formula, space group, functional, remark, result
SrGaNbO₅, #15, r2SCAN, has imaginary modes, most negative vibrational frequency of the lattice -41 cm-1; frequency of the highest phonon mode 886 cm-1
C10H8N2O3S, P-1, r²SCAN+rVV10, -, effective mass of holes in a direction inclined at 3° to [110] 3.6 m_e; effective hole mass along a direction tilted 6° from the normal to the a–b plane 8.3 m_e; effective mass of holes in a direction inclined at 7° to [11̄0] 36 m_e
Zr2P, P4/nmm, r²SCAN+SOC, -, V/N 19 Å³/atom
PbBi4Te7, P-3m1, r²SCAN+SOC, "The undoped crystal's own electrons and holes change the coefficient by 10 μV/K or more up to 10¹⁹ per cm³ at 300 K, up to 10²⁰ at 600 K and up to 10²⁰ at 900 K, and the second set's often at heavier doping and lower temperature too. Those values hang on the gap, and on giving electrons and holes the same relaxation time. r2SCAN usually makes a gap too narrow. HSE06 gives these bands a gap of 0.07 eV", ni at room temperature 2.1e+18 cm⁻³; ni at 600 K 1.5e+19 cm⁻³; ni at 900 K 3.9e+19 cm⁻³
Na (110) [Im3̄m] deposited on CaGa₂As₂ (112̄0) [R3̄m], -, r²SCAN+rVV10, this method failed a lab check: work of separation, ideal work of separation 0.981 J/m^2
La₄Fe₃IrSi₄, #115, r2SCAN, -, "unscreened plasma frequency 1.81 eV; rms Fermi velocity ⟨v_F²⟩^(1/2) 1.90 ×10⁵ m/s; ρ0λ product 31.8 ×10⁻¹⁶ Ω m²; ωp,min 1.70 eV; largest principal plasma frequency 2.03 eV; product of resistivity and electron mean free path along the most favourable axis 26.3 ×10⁻¹⁶ Ω m²"
KGa₂Cl₇, #33, r²SCAN+rVV10, -, E_hull 0.0 meV per atom; atomisation energy per atom 3.24 eV per atom; crystallographic density Dx 2.62 g cm⁻³
GaAs/Zn₀.₅Mg₀.₅S₀.₈₇₅Se₀.₁₂₅ heterojunction (substrate: GaAs(110)), -, HSE06+SOC, -, valence band step from the second layer to the first layer 1.85 eV; calculated band gap of the first layer 1.30 eV; calculated band gap of the second layer 3.45 eV